First-principles data

r2SCAN gives the 193Ir Mössbauer spectrum of LaIr6Ge3Si (#187) a mean isomer shift against Ir metal of -0.91 mm/s.

r2SCAN predicts that the 193Ir Mössbauer spectrum of Zr6VIr5 (Cmmm) has a mean isomer shift against Ir metal of 1.61 mm/s.

r2SCAN predicts that the 193Ir Mössbauer spectrum of MgNb2Ir3 (#123) has a mean isomer shift against Ir metal of 0.93 mm/s.